Na4MnO4 (space group Fmm2)
functional: r2SCAN+U
magnetic moment: 0.00 μB per formula unit

ZrWS5 (space group P4/n)
functional: r2SCAN+rVV10
net magnetic moment: 0.00 μB per formula unit

Sr4MgPdSi2 (space group I4/mcm)
functional: DFT (r2SCAN)
total spin moment: 0.00 μB/formula unit

TlBi3Te2I6 (space group C2)
functional: optB86b-vdW
total spin moment: 0.00 μB per formula unit